Crystal, Space group, Theory, Result
SrPt2O4, I41/a, r2SCAN, Bader partial charge averaged over Sr sites 1.66 e; Bader partial charge averaged over Pt sites 1.18 e; Bader partial charge averaged over O sites -1.00 e
CoPd2Te6, P-31m, r²SCAN+rVV10, Bader partial charge averaged over Co sites 0.15 e; Bader partial charge averaged over Pd sites -0.18 e; Bader partial charge averaged over Te sites 0.03 e
Sc3CrPd12, P4/mmm, r2SCAN, Bader partial charge averaged over Sc sites 1.66 e; Bader partial charge averaged over Cr sites 1.01 e; Bader partial charge averaged over Pd sites -0.50 e
Mn2Rh6B, Fm-3m, r2SCAN, Bader partial charge averaged over Mn sites 0.95 e; Bader partial charge averaged over Rh sites -0.36 e; Bader partial charge averaged over B sites 0.25 e
TlCrBr4, C2/c, r²SCAN+U+rVV10, Bader partial charge averaged over Tl sites 0.71 e; Bader partial charge averaged over Cr sites 1.49 e; Bader partial charge averaged over Br sites -0.55 e
Y2Pt3Ga9, C2/c, r2SCAN, Bader partial charge averaged over Y sites 1.61 e; Bader partial charge averaged over Pt sites -1.46 e; Bader partial charge averaged over Ga sites 0.13 e
Ni3RuSi2, Pmc21, r2SCAN, Bader partial charge averaged over Ni sites -0.27 e; Bader partial charge averaged over Ru sites -0.41 e; Bader partial charge averaged over Si sites 0.62 e
Ta6RhPd, Pm-3, r2SCAN, Bader partial charge averaged over Ta sites 0.57 e; Bader partial charge averaged over Rh sites -1.79 e; Bader partial charge averaged over Pd sites -1.62 e
Y2Pt4Zn3, Cmce, r2SCAN, Bader partial charge averaged over Y sites 1.83 e; Bader partial charge averaged over Pt sites -1.18 e; Bader partial charge averaged over Zn sites 0.36 e
Ag4Al7, Cm, r2SCAN, Bader partial charge averaged over Ag sites -0.84 e; Bader partial charge averaged over Al sites 0.48 e
GeVO4, I41md, r²SCAN+U, Bader partial charge averaged over Ge sites 2.58 e; Bader partial charge averaged over V sites 2.26 e; Bader partial charge averaged over O sites -1.21 e
Ti8CN4, P-4m2, r2SCAN, Bader partial charge averaged over Ti sites 1.23 e; Bader partial charge averaged over C sites -2.06 e; Bader partial charge averaged over N sites -1.95 e
BiF4, I4/mmm, r²SCAN+rVV10, Bader partial charge averaged over Bi sites 2.64 e; Bader partial charge averaged over F sites -0.66 e
Ti5AlPb2, I4/mcm, r2SCAN, Bader partial charge averaged over Ti sites 0.92 e; Bader partial charge averaged over Al sites -1.27 e; Bader partial charge averaged over Pb sites -1.66 e
NbAsPCl13, Cmc21, r²SCAN+rVV10, Bader partial charge averaged over Nb sites 2.47 e; Bader partial charge averaged over As sites 1.38 e; Bader partial charge averaged over P sites 2.98 e; Bader partial charge averaged over Cl sites -0.53 e
Na3GaCr2O6, C2/m, r²SCAN+U, Bader partial charge averaged over Na sites 0.86 e; Bader partial charge averaged over Ga sites 1.94 e; Bader partial charge averaged over Cr sites 1.83 e; Bader partial charge averaged over O sites -1.36 e
BaCuAsS3, Pbam, r2SCAN, Bader partial charge averaged over Ba sites 1.50 e; Bader partial charge averaged over Cu sites 0.50 e; Bader partial charge averaged over As sites 0.78 e; Bader partial charge averaged over S sites -0.93 e
Ba2Rh, P63mc, r²SCAN+rVV10, Bader partial charge averaged over Ba sites 0.85 e; Bader partial charge averaged over Rh sites -1.70 e
Na2Pb3I8, C2/m, r²SCAN+rVV10, Bader partial charge averaged over Na sites 0.87 e; Bader partial charge averaged over Pb sites 1.01 e; Bader partial charge averaged over I sites -0.60 e
Sb3O(PO4)3, P21/m, r2SCAN, Bader partial charge averaged over Sb sites 2.48 e; Bader partial charge averaged over P sites 3.88 e; Bader partial charge averaged over O sites -1.47 e
PdPtCuIn, I-4m2, r2SCAN, Bader partial charge averaged over Pd sites -0.32 e; Bader partial charge averaged over Pt sites -0.79 e; Bader partial charge averaged over Cu sites 0.24 e; Bader partial charge averaged over In sites 0.87 e
Y3Ge, P42/n, r2SCAN, Bader partial charge averaged over Y sites 0.84 e; Bader partial charge averaged over Ge sites -2.51 e
La4MgAg5, P4/mmm, r2SCAN, Bader partial charge averaged over La sites 1.28 e; Bader partial charge averaged over Mg sites 1.43 e; Bader partial charge averaged over Ag sites -1.31 e
DyCuSn, P63/mmc, r2SCAN, Bader partial charge averaged over Dy sites 1.56 e; Bader partial charge averaged over Cu sites -0.53 e; Bader partial charge averaged over Sn sites -1.02 e
MgHfRh2, Fm-3m, r2SCAN, Bader partial charge averaged over Mg sites 1.58 e; Bader partial charge averaged over Hf sites 1.66 e; Bader partial charge averaged over Rh sites -1.62 e
(C6H10N2)(ClO4)2, P-1, r²SCAN+rVV10, Bader partial charge averaged over C sites 0.09 e; Bader partial charge averaged over H sites 0.36 e; Bader partial charge averaged over O sites -1.06 e; Bader partial charge averaged over N sites -1.17 e; Bader partial charge averaged over Cl sites 3.34 e
CuFeS2, I-42d, r2SCAN, Bader partial charge averaged over Cu sites 0.60 e; Bader partial charge averaged over Fe sites 1.17 e; Bader partial charge averaged over S sites -0.89 e
MgPd4, I4/m, r2SCAN, Bader partial charge averaged over Mg sites 1.61 e; Bader partial charge averaged over Pd sites -0.40 e
Rb2BaCdSb2, Pmc21, r²SCAN+rVV10, Bader partial charge averaged over Rb sites 0.70 e; Bader partial charge averaged over Ba sites 1.28 e; Bader partial charge averaged over Cd sites 0.16 e; Bader partial charge averaged over Sb sites -1.42 e
Ir3PdAl4, P4/mmm, r2SCAN, Bader partial charge averaged over Ir sites -2.49 e; Bader partial charge averaged over Pd sites -1.42 e; Bader partial charge averaged over Al sites 2.22 e
Zr2C, P42/mnm, r2SCAN, Bader partial charge averaged over Zr sites 1.21 e; Bader partial charge averaged over C sites -2.42 e
Eu5Si3H, I422, r2SCAN, Bader partial charge averaged over Eu sites 1.22 e; Bader partial charge averaged over Si sites -1.78 e; Bader partial charge averaged over H sites -0.76 e